Simulation summary

* CBrN [P4/nmm]: HSE06+D3 a 5.099 angstrom, c-axis lattice parameter 5.759 angstrom, D_calc 2.349 g cm⁻³, mean nearest-neighbour distance 1.363 angstrom [expt.: CBrN (Pmmn): density 2.015 g/cm³ (293 K)]
* α-CF4 [C2/c], at 6 GPa: HSE06+D3 calculated bandgap energy 12.79 eV
* Sb2SiTe4 [R-3m]: HSE06 with spin–orbit coupling relaxation-time-normalized electrical conductivity of the undoped crystal at 600 K 0.75 ×10¹⁸ per Ω m s, relaxation-time-normalized electrical conductivity of the undoped crystal at 900 K 3.1 ×10¹⁸ per Ω m s
* Rh₄Pt [I4/m]: PBEsol heat of formation -0.02 eV atom⁻¹